Within r²SCAN+rVV10, F-43m AlP(110) on F-43m CdSe(110) is found to have an interfacial work of separation of 0.644 J m⁻², a shortest nearest-neighbor distance across the interface of 2.27 angstrom and an interfacial dipole shift of 0.0240 eV.